interface of AlPSb (Sb fraction 0.25) with Ge, pseudomorphic on Ge(110) / HSE06 + SOC (remark: this method failed a lab check: barrier for electrons) / electron barrier from the first layer into the second 0.221 eV
PbZrO3/La0.5Bi0.5InO3 on BaHf0.5Sn0.5O3(001) / a dielectric-dependent hybrid + SOC (remark: this method failed a lab check: barrier for electrons) / electron barrier from the first layer into the second 0.464 eV
interface of InGaAs (In fraction 0.375) with InAlP (In fraction 0.4375), pseudomorphic on In0.375Ga0.625As(001) / HSE06 + SOC / electron barrier from the first layer into the second 0.497 eV / hole barrier from the first layer into the second 0.629 eV / theoretical first layer's gap 0.743 eV / theoretical second layer's gap 1.87 eV
interface of AlGaN (Al fraction 0.4375) with GaN, pseudomorphic on GaN(10−10) / HSE06 + SOC / electron barrier from the first layer into the second -0.427 eV / theoretical first layer's gap 3.911 eV / theoretical second layer's gap 3.222 eV
interface of Na0.5Ag0.5Ta0.5Nb0.5O3 with LaAlO3, pseudomorphic on Na0.5Ag0.5Ta0.5Nb0.5O3(001) / a dielectric-dependent hybrid + SOC (remark: this method failed a lab check: barrier for electrons) / electron barrier from the first layer into the second 1.852 eV
PbHfO3/KNbO3 on PbHfO3(001) / a dielectric-dependent hybrid + SOC (remark: this method failed a lab check: barrier for electrons) / electron barrier from the first layer into the second -1.284 eV
interface of AlGaAs (Al fraction 0.75) with In0.125Al0.6875Ga0.1875As, pseudomorphic on GaAs(001) / HSE06 + SOC / electron barrier from the first layer into the second -0.0111 eV / hole barrier from the first layer into the second -0.0798 eV / theoretical first layer's gap 1.96 eV / theoretical second layer's gap 1.87 eV
β-Al0.5Ga1.5O3/β-Al0.75Ga1.25O3 on β-Al0.5Ga1.5O3(001) / a dielectric-dependent hybrid + SOC / electron barrier from the first layer into the second 0.235 eV / theoretical first layer's gap 5.547 eV / theoretical second layer's gap 5.868 eV
interface of InP with GaAsSb (Sb fraction 0.75), pseudomorphic on InP(001) / HSE06 + SOC / electron barrier from the first layer into the second 0.303 eV / hole barrier from the first layer into the second -1.053 eV / theoretical first layer's gap 1.384 eV / theoretical second layer's gap 0.634 eV
interface of AlAs with In0.3125Ga0.6875As0.3125P0.6875, pseudomorphic on GaAs(001) / HSE06 + SOC / electron barrier from the first layer into the second 0.006 eV / hole barrier from the first layer into the second -0.289 eV / theoretical first layer's gap 1.971 eV / theoretical second layer's gap 1.688 eV
interface of β-Al0.25In0.5Ga1.25O3 with β-(In0.25Ga0.75)2O3, pseudomorphic on β-Al0.25In0.5Ga1.25O3(010) / a dielectric-dependent hybrid + SOC / electron barrier from the first layer into the second -0.193 eV / theoretical first layer's gap 4.544 eV / theoretical second layer's gap 4.416 eV
interface of AlGaAs (Al fraction 0.125) with Ge, pseudomorphic on GaAs(110) / HSE06 + SOC (remark: this method failed a lab check: barrier for electrons) / electron barrier from the first layer into the second -0.055 eV
GaAs/AlAs0.9375P0.0625 on GaAs(110) / HSE06 + SOC / electron barrier from the first layer into the second 0.066 eV / hole barrier from the first layer into the second 0.615 eV / theoretical first layer's gap 1.304 eV / theoretical second layer's gap 1.986 eV
interface of Al0.25Ga0.75As0.4375Sb0.5625 with AlAsSb (Sb fraction 0.875), pseudomorphic on InAs(001) / HSE06 + SOC / electron barrier from the first layer into the second 0.553 eV / hole barrier from the first layer into the second 0.280 eV / theoretical first layer's gap 0.664 eV / theoretical second layer's gap 1.50 eV
interface of BaHf0.5Ti0.5O3 with PbZrO3, pseudomorphic on BaSnO3(001) / a dielectric-dependent hybrid + SOC (remark: this method failed a lab check: barrier for electrons) / electron barrier from the first layer into the second 0.193 eV
interface of ZnO with MgZnO (Mg fraction 0.125), pseudomorphic on GaN(10−10) / HSE06 + SOC / electron barrier from the first layer into the second 0.166 eV / theoretical first layer's gap 2.475 eV / theoretical second layer's gap 2.742 eV